Calculated properties

| crystal | symmetry | functional | colour parameter L* | a* coordinate in CIELAB color space | colour coordinate b* | metric chroma C*_ab |
|---|---|---|---|---|---|---|
| Zr₄CaS₈ | R3̄m | r2SCAN | 57 | -5 | -13 | 14 |
| Pd₅Sc₄Ca | P4/mmm | r2SCAN | 73 | 7 | 16 | 17 |
| Ca2Pt3InGa4 | P-4m2 | r2SCAN | 83 | 1 | 9 | 9 |
| Sc₃Y₅Se₈ | R3̄m | r2SCAN | 77 | 3 | 50 | 50 |